Computed values

According to r²SCAN+rVV10, Mg1 O1 Pb1 Sr2 [P4/mmm, No. 123] has a ΔEf of -1.44 eV/atom.
According to r²SCAN with spin–orbit coupling, conduction electrons in Bi3 O3 S1 [R-3, No. 148] (remark: The undoped crystal's own electrons and holes change the coefficient by 10 μV/K or more up to 10²¹ per cm³ at 300 K, up to 10²¹ at 600 K and up to 10²¹ at 900 K, and the second set's often at heavier doping and lower temperature too. Those values, of which some even have their sign reversed, hang on the overlap, and on giving electrons and holes the same relaxation time. r2SCAN can close a real gap. HSE06 gives these bands no gap) has a highest power factor normalised by the relaxation time at 300 K of 0.91 ×10¹⁰ W/(m K² s) and a highest power factor normalised by the relaxation time at 600 K of 0.23 ×10¹⁰ W/(m K² s).
According to r²SCAN, Np2 O5 [C2/c, No. 15] has an E(VB) − E(VB−1) in the spin channel of the valence-band maximum of 0.01 eV.
At the r²SCAN level, Cs1 Ir1 Os1 P2 [I-4m2, No. 119] shows a volume-normalised absorption cross-section of a small spherical particle in water over 400–700 nm of 12 μm²/μm³ and a volume-normalised absorption cross-section of a small spherical particle in water over 700–1350 nm of 4.0 μm²/μm³.
At the r²SCAN level, wurtzite MgSe [P63mc] shows a NLO coefficient d_powder of 1.44 pm/V, a maximum SHG coefficient d for parallel pump and harmonic polarizations of 1.55 pm/V and a Miller δ of 0.042 pm/V.
According to r²SCAN+rVV10, RbKSc2Br8 [R-3] has an energy above hull (E_hull) of 114 meV per atom, a cohesive energy per atom of 3.71 eV/atom and a density of 3.25 g cm⁻³.
At the r²SCAN+D3(BJ)-ATM level, ordered Zr0.5Ti2.5O [Imm2, No. 44] (remark: doubtful: the cells may differ in a second way, such as a distortion that only some of them made, so their differences needn't come from the stated change) shows an electronic density of states near the Fermi level (within about 0.4 eV) of 0.547 states/eV per atom.
According to r²SCAN, Hf1 O1 Zr4 [C2/c, No. 15] has a room-temperature resistivity of 97.2 micro-ohm cm.
At the r²SCAN+rVV10 level, the (0001) surface of H1 N2 Si1 Ta1 [P3m1, No. 156] (remark: may be polar) shows an E_surf of 0.28 J/m^2.
According to r²SCAN, gamma-MnS has a magnitude of CQ(S) of 0.201 MHz and a highest S NQR frequency of 0.104 MHz.
According to PET-OMAD-S (machine-learned potential), Ag1 Cu1 [P-6m2, No. 187] has an elastic constant C44 of 40.11 GPa, a νH of 0.355, a polycrystalline longitudinal elastic wave velocity vl of 4.328 km s⁻¹, a polycrystalline transverse sound velocity of 2.053 km s⁻¹ and a Debye temperature from elastic constants of 283.9 K.
According to r²SCAN with HSE06 band edges, the BePd–ZrO2 interface (remark: a learned potential made the glass; doubtful) has a hole Schottky barrier of 3.941 eV.